DFT results

* Ag1 Mg4 Zn2 [No. 166]: DFT-r2SCAN permittivity at 633 nm (ε1) -16, permittivity at 633 nm (ε2) 29
* MgRh6Ir [Fm-3m]: DFT-r2SCAN permittivity at 633 nm (ε1) -35, permittivity at 633 nm (ε2) 26